Calculated properties

compound; symmetry; method; result
Mg4Au5Al; P4/mmm, #123; DFT (r2SCAN); "ε2^inter(0.5 eV) 58; ε2^inter(0.75 eV) 25; ε2^inter(1 eV) 24; ε2^inter(1.25 eV) 31; ε2^inter(1.5 eV) 39; ε2^inter(2 eV) 14"
Sc3Cu; Pm-3m; DFT-LDA; ⟨vF⟩ 1.288 10⁵ m/s
K4CrO4; P-1, #2; r2SCAN+U; "valence band effective density of states Nv at 300 K 6.1e+20 cm^-3; separation of the two highest valence bands in the VBM spin channel 0.00 eV; magnitude of the VBM offset between spin channels 2.08 eV"
TmFe8Si4; I4/mmm, #139; DFT (r2SCAN); E_f -0.28 eV per atom
RbNaMo3O10; Pnma; DFT (r2SCAN); E_f -2.19 eV per atom
orthorhombic calcium stannate; -; DFT (r2SCAN); largest eigenvalue of κ_lat (r2SCAN, phonon BTE, T = 300 K) 7.10 W m⁻¹ K⁻¹
erbium titanate pyrochlore; -; DFT (r2SCAN); "Er 5d electron count per atom (filled states) 1.1; erbium 5d band centre (filled states only, valence band top at zero) -3.05 eV; Ti 3d electron count per atom (filled states) 1.9; titanium 3d band centre (filled states only, valence band top at zero) -3.27 eV; O 2p electron count per atom (filled states) 4.9; oxygen 2p band centre (filled states only, valence band top at zero) -2.30 eV"
Al2Ti5N3; R-3m, #166; DFT (r2SCAN); "CIE 1976 lightness 77; colour parameter a* 1; CIELAB yellow-blue coordinate b* -2; chroma in the CIE L*a*b* colour space 2"
BiMn2PtO8; Cmmm; r2SCAN+U; "spectral width of the hyperbolic regime 0.00 eV; average interband ε₂ between 800 and 2500 nm 5.1"
CsRbAlF6; P3m1, #156; DFT (r2SCAN); "spectral width of the hyperbolic regime 0.08 eV; average interband ε₂ between 800 and 2500 nm 2.2"
Pd3Se4; R-3m, #166; r2SCAN+rVV10; "spectral width of the hyperbolic regime 0.00 eV; average interband ε₂ between 800 and 2500 nm 51"
Bi2Te3; C2/m; r2SCAN+rVV10 shifted to the HSE06 gap; "computed blueshift of the absorption onset from the bandgap 0.36 eV; E_onset (direct absorption, α = 10/μm) 1.18 eV; 589 nm absorption coefficient due to k-conserving transitions 70 per μm; limiting efficiency of a 0.5-micrometre-thick solar cell based on the direct absorption spectrum 13.3 %"